Calculated properties

According to r2SCAN, Sr2NiCuSn4 (Amm2) has a formation energy relative to the convex hull of 0.0 meV per atom, an E_coh per atom of 3.64 eV per atom, an electronic DOS g(E_F) of 0.39 per eV per atom, a band-structure Sommerfeld coefficient γ_band of 7.28 mJ/(mol K²), a crystal density of 6.45 g/cm^3 and a formation energy with SOC of -0.494 eV per atom.